DFT results

According to rMS-RPBEl, a (110)-oriented slab of In2Ir (thickness of about 9 Å, with substitution of the outermost In by Sn) has a work function of 4.36 eV.
According to HSE06, Sc2CSb (No. 194) has a minimum optical phonon frequency ω_min at the Γ point (imaginary modes negative) of 60.04 cm^-1.
According to r²SCAN, HfRh4Zn2Al (P4/mmm) has a median phonon energy weighted by contribution to the resistivity at 77 K of 16 meV.
According to r²SCAN, TiScBa2O6 (No. 225) has a B0 of 151 GPa.
At the PET-OMAD-S (machine-learned potential) level, scheelite-type lead molybdenum oxide (at p = 3 GPa) shows a mean κ_lat (T = 300 K) of 1.924 W/mK, an in-plane (⊥ c) lattice thermal conductivity at 300 K of 2.012 W/mK, a c-axis lattice thermal conductivity at 300 K of 1.750 W/mK and a Tr(κL)/3 at 300 K with zero isotopic mass variance of 1.931 W/mK. Measurements on PbMoO4 (I41/a) at ambient pressure find a thermal conductivity of 1.5 W/(m K) (along c). Measurements on PbMoO4 (scheelite, I41/a) at ambient pressure find a thermal conductivity of 1.5 W/(m K) (single crystal, 298 K).
According to GW (G0W0@r2SCAN), hexalithium disilicate (No. 113) (start: r²SCAN) has a calculated E_gap of 8.43 eV.
At the MACE-MPA-0 (machine-learned potential) level, Sc4Ni6SiGe (P-3m1) (-1.6% uniaxial strain along [11-20]) shows a mean atomic volume of 14.0 Å^3/atom.
According to r²SCAN, FeCr2B2 (No. 127) has a formation energy of -0.31 eV atom⁻¹.